As7 Mn2 P1 (P1); HSE06; unit-cell volume (10 atoms) 173.2 Å³
Al1 Au2 Mg1 (Fm-3m); HSE06; unit-cell volume 268.5 Å³; number of formula units Z 4
Bi1 Ca2 I1 (R-3m); PBEsol; unit-cell volume (hexagonal axes) 413.2 Å³; number of atoms in the cell 12
B2 Co1 Ni1 (C2/m); r2SCAN; unit-cell volume (Z = 4) 124.1 Å³
Ge2 O1 S6 Sr2 Zn1 (P-42_1m); PBEsol; unit-cell volume 538.5 Å³; number of atoms in the cell 24
As1 Ga1 In1 Sb1 (Pmm2); PET-MAD-S 1.6 (machine-learned potential); unit-cell volume 228.6 Å³; number of formula units Z 2
Li2 N9 Na1 (C2/m); PET-OMAD-S (machine-learned potential); unit-cell volume 287.5 Å³; number of atoms in the cell 24; volume per atom 11.98 Å³
Li2PdGa (F-43m); SevenNet-l3i5 (machine-learned potential); unit-cell volume 228.6 Å³; number of formula units Z 4
C14 Laves phase TaFe2; r2SCAN; unit-cell volume 162.0 Å³; number of atoms in the cell 12
L10 NiFe (P4/mmm); PBEsol; unit-cell volume 21.51 Å³; number of formula units Z 1
Mg1 O12 W6 (R-3); r2SCAN; unit-cell volume (hexagonal axes, Z = 3) 680.6 Å³
Ba1 O6 Sr1 Ti1 Zr1 (Pmm2); PBE; unit-cell volume 140.7 Å³; number of formula units Z 1; volume per atom 14.07 Å³
RbAuI2Br (C2/m); r²SCAN+rVV10; unit-cell volume (Z = 4) 739.0 Å³
La2 O1 S1 Se1 (Pmn2_1); SevenNet-l3i5 (machine-learned potential); unit-cell volume 488.1 Å³; number of atoms in the cell 20
Pb4S3Se (Pmmn); PET-OMat-S (machine-learned potential); unit-cell volume 539.7 Å³; number of formula units Z 2
B1 Ca1 Rh2 (P6_222); r2SCAN; unit-cell volume 185.0 Å³; number of formula units Z 3; volume per atom 15.42 Å³